Simulation summary

DFT-r2SCAN gives silver(III) oxide [Fdd2] a highest lattice vibrational frequency of 614 cm⁻¹, a highest longitudinal-optic mode frequency at the Brillouin zone centre of 614 cm⁻¹, a mean vibrational frequency of 339 cm⁻¹, a Debye characteristic temperature from the first moment of the phonon spectrum of 650 K, a largest gap in the phonon spectrum of 96 cm⁻¹ and an energy of zero-point lattice vibrations of 63.0 meV per atom.